Calculated properties

Within r2SCAN+rVV10, LiScPdSn intermetallic [F-43m, cubic] is found to have a density of 6.79 g cm⁻³, an E<sub>hull</sub> (compound itself excluded from the hull) of -95 meV/atom and a cohesion energy of 4.28 eV atom⁻¹.
Cs<sub>6</sub>AuO<sub>2</sub>I [P-6m2, hexagonal] was studied in DFT (r2SCAN), where its density equals 4.83 g cm⁻³, its E<sub>hull</sub> (compound itself excluded from the hull) equals 2 meV/atom and its cohesion energy equals 2.59 eV atom⁻¹.
Cs<sub>3</sub>BO<sub>3</sub> [P6<sub>3</sub>/m, hexagonal] was studied in DFT-PBE, where its density equals 3.52 g cm⁻³, its E<sub>hull</sub> (compound itself excluded from the hull) equals -109 meV/atom and its cohesion energy equals 4.41 eV atom⁻¹.
Within DFT (r2SCAN), MgRhPdSb (magnesium rhodium palladium antimonide) [F-43m, cubic] (nonmagnetic calculation) is found to have a density of 9.03 g cm⁻³, a cohesion energy of 3.97 eV atom⁻¹ and a density of states at the Fermi level of 0.60 per eV per atom.
Ra3PdNH3 [P63/m] was studied in DFT (r2SCAN), where its density equals 7.21 g cm⁻³, its E<sub>hull</sub> (compound itself excluded from the hull) equals 85 meV/atom and its cohesion energy equals 3.00 eV atom⁻¹.
Within DFT-PBE, TaOs intermetallic [Pmma, orthorhombic] is found to have a density of 18.93 g cm⁻³, an E<sub>hull</sub> (compound itself excluded from the hull) of 37 meV/atom, a cohesion energy of 8.50 eV atom⁻¹ and a density of states at the Fermi level of 0.90 per eV per atom.
Within HSE06+D3, BaSbI [P2<sub>1</sub>/m, monoclinic] is found to have a density of 6.01 g cm⁻³ and an E<sub>hull</sub> (compound itself excluded from the hull) of -44 meV/atom.
Within r2SCAN+U, LiCrSiO<sub>4</sub> [Imma, orthorhombic] is found to have a density of 4.04 g cm⁻³ and an E<sub>hull</sub> (compound itself excluded from the hull) of 43 meV/atom.